Q: What does r2SCAN meta-GGA give for Cu3P2Y in P-3m1, #164?
A: The unit cell volume is 89.34 Å³ and the number of atoms in the cell is 6.

Task: estimate the vdW-DF2 result for CuH2Zr2 in I4/mmm, #139.
Answer: conventional cell volume (Z = 2) 134.0 Å³

Q: What does HSE06 hybrid DFT give for COTi4 in P2/m, #10?
A: The cell volume is 74.21 Å³, the number of formula units Z is 1 and the volume per atom is 12.37 Å³.

Q: What does r2SCAN+rVV10 give for Mn3CoSb5 in Cmc21?
A: The unit cell volume (Z = 4) is 749.5 Å³.